[r2SCAN+rVV10] V₃CAs [Cmcm]: total spin moment = 0.00 μB per formula unit
[DFT (r2SCAN)] Lu₂Sc₄WN₈ [P4̄m2]: total spin moment = 0.00 μB/formula unit
[r2SCAN+U] Li2MnF6 [P42/mnm] (remark: the magnetic order is undecided): magnetic moment = 3.00 μB per formula unit
[DFT (r2SCAN)] NiIn₂ [I4/mcm]: total magnetic moment = 0.00 μB per formula unit
[DFT (r2SCAN)] KNiSnO4 [P2]: total magnetic moment per formula unit = 0.00 μB
[DFT (r2SCAN)] ScTaB₄ [Pmmm]: total magnetic moment = 0.00 μB/formula unit
[DFT (r2SCAN)] KTi₂Ni₃Bi₃ [Imm2]: magnetic moment = 0.00 μB/formula unit
[OFR2] W₃CoNi₄ [P4/mmm] (remark: another spin order may be lower): total magnetic moment per formula unit = 2.34 μB
[r2SCAN+rVV10] Fe₇Co₂ [P3̄m1]: magnetic moment = 22.05 μB per formula unit
[DFT (r2SCAN)] Cu2Sb-type Mn₂Sb (remark: the magnetic order is undecided): net magnetic moment = 0.9 μB per formula unit
[DFT (PBE)] ZrCo₅ [P6/mmm]: magnetic moment per formula unit = 6.5 μB
[DFT (r2SCAN)] LiMnPtSn [F4̄3m]: magnetic moment = 4.1 μB per formula unit
[DFT (r2SCAN)] Y12Co6Ag [Im-3]: net moment = 0.73 μB/formula unit
[DFT (r2SCAN)] In₈As₇N [F4̄3m]: magnetic moment = 0.00 μB per formula unit
[r2SCAN+rVV10] CsRb₂KS₄ [P31m]: total magnetic moment per formula unit = 0.00 μB
[MS-PBEl] Fe₂Ni₃Pt [P4/mmm] (remark: another spin order may be lower): net moment per formula unit = 7.87 μB